| compound | space group | case | theory | remark | result |
|---|---|---|---|---|---|
| Zr4NiGe | I422 | - | r²SCAN | - | density of states at the Fermi level 1.03 per eV per atom |
| Cr8Fe | I4/mmm | - | r²SCAN | - | maximum ρλ over the transport axes 108 ×10⁻¹⁶ Ω m² |
| tetragonal Al₂Ga₂La | No. 139 | - | r²SCAN | - | bulk resistivity × MFP, c direction 10.37 10⁻¹⁶ Ω m² |
| β-BLi₃N₂ | - | holes | HSE06 with spin–orbit coupling | - | Seebeck coefficient (1e+18 cm⁻³ doping, 600 K) 723 μV K⁻¹; Seebeck coefficient (1e+19 cm⁻³ doping, 600 K) 525 μV K⁻¹; Seebeck coefficient (1e+20 cm⁻³ doping, 600 K) 328 μV K⁻¹; Seebeck coefficient (1e+21 cm⁻³ doping, 600 K) 144 μV K⁻¹ |
| monoclinic Ga₃Si₄Sr₂ | No. 8 | - | r²SCAN | - | volumetric mass density 4.00 g/cm3; energy relative to the most stable decomposition products 84 meV/atom; cohesive energy E_c 3.74 eV atom⁻¹; N(E_F) 0.23 per eV per atom |
| LaYB12 | Fm-3m | - | r²SCAN | - | V/N 10.0 Å³ per atom |
| NH4LiSO4 | Pna21 | (010) surface, ending in H over H, NO and 2 H, from the bulk band edges | r²SCAN | - | E_vac − E_VBM 6.38 eV |
| rhombohedral MoNbSe₄ | No. 160 | at 4 gigapascals | BEEF-vdW | - | density of states within about 0.4 eV of the Fermi energy 0.382 states/eV per atom |
| orthorhombic Na₄P₄Sr₃ | No. 71 | - | r²SCAN | - | computed bandgap energy 0.47 eV |
| monoclinic Mg₃O₈Ta₂ | No. 15 | - | r²SCAN | - | square root of the a-axis mean-square displacement of O at 298 K 0.088 Å; u_rms(O) along b at 298 K 0.092 Å; root-mean-square displacement of oxygen along the c axis at 298 K 0.091 Å |
| monoclinic Rb₂Mn(SO₄)₂·6H₂O | No. 14 | - | r2SCAN+U | - | mean Mn spin moment together with the spin it induces in its surroundings 5 μ_B |
| tetragonal GdGe₂PtZn | No. 119 | lattice fixed to that of MgGdPtGe₂ | PBEsol | - | net magnetic moment μ 1.39 μB per atom |
| tetragonal Al₄CuTi₅ | No. 83 | - | r²SCAN | - | largest local moment 0.78 μ_B; spontaneous magnetization 0.00 T; spin polarization ratio at the Fermi energy (absolute value) 0.00 %; lowest energy among non-FM spin configurations, referenced to FM -11 meV per magnetic atom |
| HfV3N4 | I4/mmm | - | r2SCAN+D3(BJ) | - | formation energy -1.33 eV atom⁻¹ |
| KCd(NO2)3 | R3 | electrons | HSE06 with spin–orbit coupling | The electrons are so heavy that they may hop rather than move in bands, which the calculation assumes | maximum power factor divided by relaxation time at room temperature 5.6 ×10¹⁰ W/(m K² s); maximum power factor divided by relaxation time at 600 K 4.3 ×10¹⁰ W/(m K² s); maximum power factor divided by relaxation time at 900 K 3.6 ×10¹⁰ W/(m K² s) |
| orthorhombic BaSiO₃(001)/hexagonal K₃P(101̄1) junction | - | - | r2SCAN+rVV10 with HSE06 band edges | - | valence band step from K₃P to BaSiO₃ -3.95 eV; conduction band step from K₃P to BaSiO₃ 1.64 eV |
| orthorhombic SSc₃Se₂ | No. 63 | - | vdW-DF-C09 | - | density of states within about 0.4 eV of the Fermi energy 0.652 states/eV per atom; ScS–ScSe mixing energy (P63/mmc endmembers as reference) 7.933 meV/atom |
| monoclinic CsGaS₃ | No. 14 | - | r²SCAN | - | formation energy -1.00 eV atom⁻¹ |
| trigonal In₂MoO₆ | No. 150 | - | r2SCAN+rVV10 | - | formation energy -1.97 eV atom⁻¹ |
| trigonal MgO₉Sb₂Sr₃ | No. 164 | holes | HSE06 with spin–orbit coupling | - | Seebeck coefficient (1e+18 cm⁻³ doping, 300 K) 695 μV K⁻¹; Seebeck coefficient (1e+19 cm⁻³ doping, 300 K) 498 μV K⁻¹; Seebeck coefficient (1e+20 cm⁻³ doping, 300 K) 308 μV K⁻¹; Seebeck coefficient (1e+21 cm⁻³ doping, 300 K) 141 μV K⁻¹ |
| triclinic Co(VO)₂(PO₄)₂·4H₂O | No. 2 | calculated at 300 K | r2SCAN+U | - | κ_L,c 3.3 W/(m K) |
| Ca2Ni3CuGe4 | P-4m2 | - | r²SCAN | - | calcium 3d density of states at the Fermi energy per eV per calcium atom 0.35; nickel 3d density of states at the Fermi energy per eV per nickel atom 0.52; copper 3d density of states at the Fermi energy per eV per copper atom 0.16; germanium 4s density of states at the Fermi energy per eV per germanium atom 0.036; germanium 4p density of states at the Fermi energy per eV per germanium atom 0.43 |
| Hf2MoIr | P4/mmm | - | r²SCAN | - | ε′(633 nm) -2.3; imaginary permittivity ε″ at 633 nm 17 |
| tetragonal Eu₂Li | No. 139 | - | r²SCAN | - | width of the hyperbolic frequency range 0.00 eV; average interband ε₂ between 800 and 2500 nm 24 |
| monoclinic Ga₂RuY | No. 11 | - | r²SCAN | - | bulk modulus B 107 GPa |
| cubic K(100)/orthorhombic HfSi(210) interface | - | - | r2SCAN+rVV10 | - | interface separation energy 0.738 J/m²; closest atomic contact across the interface 3.21 Å; contact potential difference V_CPD -1.97 eV |
| orthorhombic BNZr₂ | No. 63 | - | r²SCAN | - | bulk modulus B 211 GPa |
| orthorhombic PbS₅Sn₂ | No. 62 | - | r2SCAN+rVV10, without spin-orbit coupling | - | CBM effective mass 0.58 m_e |
| tetragonal B₂LaNRh₂ (100) | No. 139 | film 9.7 angstroms in thickness | r²SCAN | - | E_vac − E_F 3.82 eV |
| monoclinic I₆Li₃Sc | No. 5 | - | r2SCAN+rVV10 | - | main component V_zz of the EFG tensor at Sc -0.45 ×10²¹ V/m²; η_Q(Sc) 0.34; modulus of the scandium nuclear quadrupole coupling e²Qq/h 2.39 MHz; frequency of the uppermost Sc NQR line 0.505 MHz |
| rhombohedral FeInLa₂O₆ | No. 148 | - | r²SCAN | not the ground state | frequency of the lowest Γ-point optical mode (negative values denote imaginary frequencies) 19.67 cm⁻¹ |
| hexagonal As₂MnSc₃Zr₃ | No. 189 | - | r²SCAN | - | formation energy -0.70 eV atom⁻¹ |